Calculations on Rb4RaAs2 in Pnma, #62 with r²SCAN+rVV10 yield a unit cell volume (Z = 4) of 1214 Å³ and a volume per atom of 43.36 Å³.
With SevenNet-0 (machine-learned potential), we obtain for Pb3ZrSn2O9 in Cmmm a unit cell volume of 431.3 Å³, a number of atoms in the cell of 30 and a volume per atom of 14.38 Å³.
Calculations on Nb3Rh17 in R-3m, #166 with DFT-PBE yield a unit cell volume (hexagonal axes) of 870.0 Å³ and a number of atoms in the cell of 60.
With r²SCAN+D3(BJ), we obtain for CdSnO2 in P4mm, #99 a unit cell volume (4 atoms) of 66.61 Å³ and a volume per atom of 16.65 Å³.
With DFT-HSE06, we obtain for Fr2TlInI6 in Fm-3m, #225 a unit cell volume (Z = 4) of 1973 Å³.
Calculations on Sr3TeS6 in C2/m, #12 with DFT-PBEsol yield a unit cell volume of 521.1 Å³ and a number of formula units Z of 2.
With DFT (LDA), we obtain for CBiO3 in R-3m, #166 a unit cell volume (hexagonal axes) of 389.2 Å³ and a number of atoms in the cell of 30.
Calculations on W2MoS6 in P3m1, #156 with r²SCAN+D3(BJ) yield a unit cell volume (Z = 1) of 161.4 Å³ and a volume per atom of 17.93 Å³.
Calculations on La2CrAlO6 in P4/mmm, #123 with DFT-PBEsol (remark: not the ground state) yield a unit cell volume of 110.4 Å³ and a number of atoms in the cell of 10.
Calculations on Ba2AuH3 in P-3m1, #164 with DFT-HSE06 yield a unit cell volume (Z = 1) of 132.7 Å³.
Calculations on CdZnTe2 in P3m1 with DFT-PBEsol yield a unit cell volume of 124.0 Å³ and a number of atoms in the cell of 4.
Calculations on MgIn2AlSn2 in Ibam, #72 with DFT-PBEsol yield a unit cell volume of 590.0 Å³ and a number of formula units Z of 4.